an optimally tuned hybrid (PBE-based, with a spin-orbit correction) run on ordered AgIn0.5Ga0.5TeSe (#5) finished: computed direct–fundamental bandgap difference (optimally tuned hybrid functional) = 0.00 eV
an optimally tuned hybrid (PBE-based, with a spin-orbit correction) run on Ca6N2Te3 (#167) finished: computed direct–fundamental bandgap difference (optimally tuned hybrid functional) = 0.00 eV